Computed values

At the an optimally tuned hybrid (PBE-based, with a spin-orbit correction) level, monoclinic YBiAl2Se6 in Pm shows a theoretical direct–fundamental bandgap difference (optimally tuned hybrid functional) of 0.23 eV.
According to an optimally tuned hybrid (PBE-based, with a spin-orbit correction), KZnP in P63/mmc has a theoretical direct–fundamental bandgap difference (optimally tuned hybrid functional) of 0.00 eV.
According to an optimally tuned hybrid (PBE-based, with a spin-orbit correction), tetragonal Tl4HgI6 in P4/mnc has a theoretical direct–fundamental bandgap difference (optimally tuned hybrid functional) of 0.00 eV.
At the an optimally tuned hybrid (PBE-based, with a spin-orbit correction) level, hexagonal WPo3O9 in P63 shows a theoretical direct–fundamental bandgap difference (optimally tuned hybrid functional) of 0.23 eV.
At the an optimally tuned hybrid (PBE-based, with a spin-orbit correction) level, tetragonal TlAgCdSe2 in I-4m2 shows a theoretical direct–fundamental bandgap difference (optimally tuned hybrid functional) of 0.01 eV.
At the an optimally tuned hybrid (PBE-based) level, monoclinic KBF2(OH)2 in Cc shows a theoretical direct–fundamental bandgap difference (optimally tuned hybrid functional) of 0.04 eV, an optimally tuned short-range exact-exchange fraction of 43.0 % and a spread Ω of the Wannier function used in the optimal tuning of 1.85 Å².
According to an optimally tuned hybrid (PBE-based, with a spin-orbit correction), rhombohedral Ca6Ge2Se3S5 in R3m has a theoretical direct–fundamental bandgap difference (optimally tuned hybrid functional) of 0.00 eV.
According to an optimally tuned hybrid (PBE-based, with a spin-orbit correction), cristobalite-type BAsO4 in I-4 has a theoretical direct–fundamental bandgap difference (optimally tuned hybrid functional) of 0.38 eV.
According to an optimally tuned hybrid (PBE-based, with a spin-orbit correction), monoclinic Lu2HgF8 in Cm has a theoretical direct–fundamental bandgap difference (optimally tuned hybrid functional) of 0.15 eV.
At the an optimally tuned hybrid (PBE-based, with a spin-orbit correction) level, orthorhombic Na3TcO2N2 in Fmm2 shows a theoretical direct–fundamental bandgap difference (optimally tuned hybrid functional) of 0.00 eV.
According to an optimally tuned hybrid (PBE-based, with a spin-orbit correction), Cs2CaGeCl6 in Fm-3m has a theoretical direct–fundamental bandgap difference (optimally tuned hybrid functional) of 0.00 eV.
At the an optimally tuned hybrid (PBE-based, with a spin-orbit correction) level, RuSi4P4 in P1 shows a theoretical direct–fundamental bandgap difference (optimally tuned hybrid functional) of 0.25 eV.
According to an optimally tuned hybrid (PBE-based, with a spin-orbit correction), rhombohedral AcGaO3 in R-3c has a theoretical direct–fundamental bandgap difference (optimally tuned hybrid functional) of 0.00 eV.
At the an optimally tuned hybrid (PBE-based, with a spin-orbit correction) level, orthorhombic ZnCrO4 in Cmcm shows a theoretical direct–fundamental bandgap difference (optimally tuned hybrid functional) of 0.00 eV.
At the an optimally tuned hybrid (PBE-based, with a spin-orbit correction) level, SrTeO3 in P1 shows a theoretical direct–fundamental bandgap difference (optimally tuned hybrid functional) of 0.08 eV.
At the an optimally tuned hybrid (PBE-based, with a spin-orbit correction) level, orthorhombic ZnSiP2 in Pna21 shows a theoretical direct–fundamental bandgap difference (optimally tuned hybrid functional) of 0.00 eV.
According to an optimally tuned hybrid (PBE-based, with a spin-orbit correction), cubic double perovskite Sr2MgWO6 has a theoretical direct–fundamental bandgap difference (optimally tuned hybrid functional) of 0.00 eV.
At the an optimally tuned hybrid (PBE-based, with a spin-orbit correction) level, tetragonal Sr2AlHO3 in I4mm shows a theoretical direct–fundamental bandgap difference (optimally tuned hybrid functional) of 0.71 eV.
At the an optimally tuned hybrid (PBE-based, with a spin-orbit correction) level, cubic ScIn2GaCl6 in Fm-3m shows a theoretical direct–fundamental bandgap difference (optimally tuned hybrid functional) of 0.20 eV.
At the an optimally tuned hybrid (PBE-based, with a spin-orbit correction) level, monoclinic BiPdNbO5 in Pm shows a theoretical direct–fundamental bandgap difference (optimally tuned hybrid functional) of 0.38 eV.
At the an optimally tuned hybrid (PBE-based, with a spin-orbit correction) level, Cs3AgI4 in I-43m shows a theoretical direct–fundamental bandgap difference (optimally tuned hybrid functional) of 0.00 eV.
At the an optimally tuned hybrid (PBE-based) level, tetragonal KMgHF2 in P4/mmm shows a theoretical direct–fundamental bandgap difference (optimally tuned hybrid functional) of 0.26 eV, an optimally tuned short-range exact-exchange fraction of 54.5 % and a spread Ω of the Wannier function used in the optimal tuning of 2.16 Å².
According to an optimally tuned hybrid (PBE-based), tetragonal LiCaP in P4/nmm has a theoretical direct–fundamental bandgap difference (optimally tuned hybrid functional) of 0.08 eV, an optimally tuned short-range exact-exchange fraction of 26.4 % and a spread Ω of the Wannier function used in the optimal tuning of 3.07 Å².
According to an optimally tuned hybrid (PBE-based, with a spin-orbit correction), GaO(OH) in Cm has a theoretical direct–fundamental bandgap difference (optimally tuned hybrid functional) of 0.04 eV.
At the an optimally tuned hybrid (PBE-based) level, hexagonal LiAlO2 in P63mc shows a theoretical direct–fundamental bandgap difference (optimally tuned hybrid functional) of 0.00 eV, an optimally tuned short-range exact-exchange fraction of 36.1 % and a spread Ω of the Wannier function used in the optimal tuning of 0.85 Å².
According to an optimally tuned hybrid (PBE-based, with a spin-orbit correction), triclinic Ga2IBr in P-1 has a theoretical direct–fundamental bandgap difference (optimally tuned hybrid functional) of 0.00 eV.
According to an optimally tuned hybrid (PBE-based, with a spin-orbit correction), AgBiS2 in Fd-3m has a theoretical direct–fundamental bandgap difference (optimally tuned hybrid functional) of 0.65 eV.
At the an optimally tuned hybrid (PBE-based, with a spin-orbit correction) level, monoclinic Ba3Au2O6 in C2/m shows a theoretical direct–fundamental bandgap difference (optimally tuned hybrid functional) of 0.00 eV.
According to an optimally tuned hybrid (PBE-based, with a spin-orbit correction), rhombohedral CsPbF3 has a theoretical direct–fundamental bandgap difference (optimally tuned hybrid functional) of 0.04 eV.
According to an optimally tuned hybrid (PBE-based, with a spin-orbit correction), cubic TlBe2F5 in P4132 has a theoretical direct–fundamental bandgap difference (optimally tuned hybrid functional) of 0.03 eV.
At the an optimally tuned hybrid (PBE-based, from PBEsol's permittivity) level, HoAgSe2 in P-421m (permittivity: PBEsol) (remark: 4f levels left out) shows a theoretical direct–fundamental bandgap difference (optimally tuned hybrid functional) of 0.00 eV, an optimally tuned short-range exact-exchange fraction of 33.0 % and a spread Ω of the Wannier function used in the optimal tuning of 2.50 Å².